Calculated properties

Within r2SCAN meta-GGA, hexagonal DyPdSb (P6₃mc) is found to have a cell volume of 134.4 Å³ and a number of formula units Z of 2.
Within r2SCAN meta-GGA, helvite (Be₃Mn₄Si₃O₁₂S) is found to have a conventional cell volume of 564.4 Å³ and a number of atoms in the cell of 46.
TiS2 (I-42d) was studied in PET-MAD-S 1.6 (machine-learned potential), where its conventional cell volume equals 321.1 Å³ and its number of atoms in the cell equals 12.
Within rev-vdW-DF2, trigonal ScGe₂SbTe₅ (P3m1) is found to have a cell volume V (9 atoms) of 262.2 Å³.
NbWSSe3 (Pmm2) was studied in rVV10, where its unit cell volume equals 258.1 Å³, its number of formula units Z equals 2 and its volume per atom equals 21.51 Å³.
Within GGA-PBEsol, SiC (Cm) is found to have a conventional cell volume (Z = 8) of 176.9 Å³ and a volume per atom of 11.06 Å³.
Mg4(SO4)3(SeO4) (P-4m2) was studied in r2SCAN meta-GGA, where its unit cell volume equals 252.0 Å³ and its number of atoms in the cell equals 24.
Within GGA-PBEsol, orthorhombic CsGeClI₂ (Pmmm) is found to have a volume of the unit cell (5 atoms) of 180.8 Å³.
MgZr2As3Cl (P4/mmm) was studied in r2SCAN meta-GGA, where its unit cell volume equals 155.3 Å³ and its number of atoms in the cell equals 7.
cubic TiRuNiAl (F4̄3m) was studied in GGA-PBEsol, where its unit cell volume equals 209.2 Å³ and its number of formula units Z equals 4.
D03 Fe₃Al was studied in DFT-LDA (remark: doubtful), where its unit cell volume (16 atoms) equals 169.6 Å³.
Within r2SCAN meta-GGA, orthorhombic Sc₂Pt₃In₅ (Cmc2₁) is found to have a volume of the unit cell of 820.4 Å³ and a number of atoms in the cell of 40.
monoclinic La₂Al₂SeS₃ (Pm) was studied in GGA-PBEsol, where its unit cell volume equals 170.4 Å³ and its number of formula units Z equals 1.
Within r2SCAN meta-GGA, tetragonal AuPd₂ (I4/mmm) is found to have a unit cell volume (Z = 2) of 94.97 Å³.
monoclinic Sr₂ZrNbO₆ (P2₁/c) was studied in r2SCAN meta-GGA, where its unit cell volume (Z = 2) equals 269.8 Å³.
cubic spinel CdIn₂O₄ was studied in GGA-PBEsol, where its unit cell volume equals 776.5 Å³, its number of formula units Z equals 8 and its volume per atom equals 13.87 Å³.
Within GGA-PBEsol, Ti3MoCo3Al (P-6m2) is found to have a unit cell volume (Z = 1) of 107.2 Å³.
AlGaSnI6 (R3) was studied in rVV10, where its cell volume V (hexagonal axes, Z = 3) equals 1092 Å³.
Within r2SCAN meta-GGA, tetragonal Rh₃CuIn₄ (I4/mmm) is found to have a unit cell volume of 264.3 Å³, a number of atoms in the cell of 16 and a volume per atom of 16.52 Å³.
Zn2AsN3 (Cmc21) was studied in r2SCAN meta-GGA, where its unit-cell volume (24 atoms) equals 275.5 Å³.
rhombohedral GaAl₄P₅ (R3m) was studied in GGA-PBE, where its unit-cell volume (hexagonal axes) equals 625.8 Å³ and its number of formula units Z equals 3.
orthorhombic Ta₂CSi (Pmn2₁) was studied in r2SCAN+SOC, where its conventional cell volume equals 112.7 Å³ and its number of formula units Z equals 2.
monoclinic HfZr₂CrN₄ (C2) was studied in r2SCAN meta-GGA, where its unit-cell volume equals 362.9 Å³ and its number of formula units Z equals 4.
hexagonal Zr₃Sn₃N₈ (P6̄) was studied in PET-OMAD-S (machine-learned potential), where its unit cell volume (14 atoms) equals 235.5 Å³ and its volume per atom equals 16.82 Å³.